First-principles data

crystal; symmetry; theory; result
rhombohedral Cu2PtCl6; R-3; r2SCAN+rVV10; "hole effective mass in the ab plane 6.0 m_0; mh* (∥ c) 21 m_0"
triclinic YPdF5; P-1; r²SCAN; "Y-projected ⟨ωph⟩ 190 cm-1; Pd-projected ⟨ωph⟩ 183 cm-1; F-projected ⟨ωph⟩ 279 cm-1"